Calculated properties

[r2SCAN+rVV10 with HSE06 band edges] Fm-3m BaO(100) on F-43m LiAlSi(100): valence offset (film less substrate) = -2.86 eV, conduction offset (film less substrate) = -0.0996 eV
[r2SCAN+rVV10 with HSE06 band edges] orthorhombic ScAlN2(010) [wurtzite (10-10)] on top of rhombohedral GeTe(11-20): valence offset (film less substrate) = -2.13 eV, conduction offset (film less substrate) = 1.38 eV
[r2SCAN+rVV10 with HSE06 band edges] cubic ZnAl2O4(110) on top of trigonal Si3N4(10-10): valence offset (film less substrate) = -0.938 eV, conduction offset (film less substrate) = -1.04 eV
[r2SCAN+rVV10 with HSE06 band edges] R-3 ScCl3(0001) on Fm-3m CaF2(111): valence offset (film less substrate) = 0.55 eV, conduction offset (film less substrate) = -3.79 eV
[r2SCAN+rVV10 with HSE06 band edges] cubic RbMnF3(100) on top of cubic InP(100): valence offset (film less substrate) = -0.849 eV, conduction offset (film less substrate) = 3.25 eV
[r2SCAN+rVV10 with HSE06 band edges] rhombohedral CuAlO2(01-12) on top of antiferroelectric PbZrO3(001): valence offset (film less substrate) = 1.47 eV, conduction offset (film less substrate) = 1.44 eV
[r2SCAN+rVV10 with HSE06 band edges] zinc-blende BN(110) on top of trigonal SrZn2As2(0001): valence offset (film less substrate) = -3.18 eV, conduction offset (film less substrate) = 1.53 eV
[r2SCAN+rVV10] I-42d CuAlTe2(110) on F-43m GaSb(110): valence offset (film less substrate) = -0.36 eV
[r2SCAN+rVV10 with HSE06 band edges] C2/m Y2Si2O7(110) on P21/c TaON(11-1): valence offset (film less substrate) = -1.75 eV, conduction offset (film less substrate) = 1.79 eV
[r2SCAN+rVV10 with HSE06 band edges] F-43m AlAs(111)A on Pmn21 Ag3PSe4(010): valence offset (film less substrate) = 0.54 eV, conduction offset (film less substrate) = 1.20 eV
[r2SCAN+rVV10 with HSE06 band edges] Pm-3m CsPbBr3(100) on Pm-3m BaZrO3(100): valence offset (film less substrate) = 2.74 eV, conduction offset (film less substrate) = -0.914 eV
[r2SCAN+rVV10 with HSE06 band edges] tetragonal AlGaAs2(100) [zincblende (110)] on top of cubic InP(110): valence offset (film less substrate) = 0.139 eV, conduction offset (film less substrate) = 0.507 eV
[r2SCAN+rVV10 with HSE06 band edges] Cmcm BaZnOS(010) on C2/m Ga2O3(100): valence offset (film less substrate) = 1.16 eV, conduction offset (film less substrate) = 0.371 eV
[r2SCAN+rVV10 with HSE06 band edges] monoclinic PaCl5(110) on top of cubic Si(111): valence offset (film less substrate) = -2.32 eV, conduction offset (film less substrate) = 0.07 eV
[DFT-HSE06] I-42d CuGaTe2(110) on F-43m ZnTe(110): valence offset (film less substrate) = 0.45 eV
[r2SCAN+rVV10 with HSE06 band edges] rhombohedral Al2O3(0001) on top of trigonal SnS2(0001): valence offset (film less substrate) = -0.16 eV, conduction offset (film less substrate) = 5.75 eV
[r2SCAN+rVV10 with HSE06 band edges] cubic CdS(110) on top of orthorhombic BiInO3(010): valence offset (film less substrate) = 0.49 eV
[r2SCAN+rVV10 with HSE06 band edges] pyrochlore Gd2Ti2O7(110) on top of monoclinic Cu2SiS3(010) (remark: 4f levels left out): valence offset (film less substrate) = -2.65 eV, conduction offset (film less substrate) = -0.669 eV
[r2SCAN+rVV10 with HSE06 band edges] monoclinic Ag2SiS3(001) on top of cubic PbTe(100): valence offset (film less substrate) = -0.734 eV, conduction offset (film less substrate) = 1.39 eV
[r2SCAN+rVV10 with HSE06 band edges] cubic CaTe(100) on top of cubic GeTe(100): valence offset (film less substrate) = -0.828 eV, conduction offset (film less substrate) = 0.915 eV
[r2SCAN+rVV10 with HSE06 band edges] rhombohedral RbTmO2(10-14) on top of monoclinic SrBi2O4(100) (remark: 4f levels left out): valence offset (film less substrate) = 0.254 eV, conduction offset (film less substrate) = 1.84 eV
[r2SCAN+rVV10 with HSE06 band edges] cubic CdSe(110) on top of cubic ScNiSb(110): valence offset (film less substrate) = -1.77 eV, conduction offset (film less substrate) = -0.74 eV
[r2SCAN+rVV10 with HSE06 band edges] B1 MgO(100) on top of trigonal CaMg2Sb2(10-11): valence offset (film less substrate) = -2.92 eV, conduction offset (film less substrate) = 2.60 eV
[r2SCAN+rVV10 with HSE06 band edges] cubic CsBr(110) on top of cubic BaSe(100): valence offset (film less substrate) = -1.54 eV, conduction offset (film less substrate) = 1.35 eV
[r2SCAN+rVV10 with HSE06 band edges] monoclinic MgMoO4(110) on top of cubic AlAs(110): valence offset (film less substrate) = -4.05 eV, conduction offset (film less substrate) = -0.913 eV
[r2SCAN+rVV10 with HSE06 band edges] cubic ZnTe(110) on top of rhombohedral ZnTiO3(10-14): valence offset (film less substrate) = 2.96 eV, conduction offset (film less substrate) = 0.23 eV
[r2SCAN+rVV10 with HSE06 band edges] cuprite Cu2O(110) on top of cubic Cu3NbS4(110): valence offset (film less substrate) = 1.16 eV, conduction offset (film less substrate) = 0.539 eV
[DFT-HSE06] tetragonal MgSiAs2(110) on top of tetragonal CuGaSe2(110) (remark: this method missed its lab check): valence offset (film less substrate) = -0.20 eV, conduction offset (film less substrate) = 0.18 eV
[r2SCAN+rVV10 with HSE06 band edges] I4/mmm Ba2HfS4(001) on R-3m BaGeF6(10-10): valence offset (film less substrate) = 5.43 eV, conduction offset (film less substrate) = -1.50 eV
[r2SCAN+rVV10 with HSE06 band edges] C2/m Ga4GeO8(001) on I4/mmm Ba2SnO4(001): valence offset (film less substrate) = -2.12 eV, conduction offset (film less substrate) = -2.30 eV
[r2SCAN+rVV10 with HSE06 band edges] trigonal Se(10-10) on top of orthorhombic Cu2CdGeS4(110): valence offset (film less substrate) = -0.27 eV, conduction offset (film less substrate) = -0.39 eV
[DFT-HSE06] chalcopyrite MgGeAs2(001) on top of cubic InAs(100) (remark: not checked against measurements): valence offset (film less substrate) = -0.20 eV, conduction offset (film less substrate) = 1.04 eV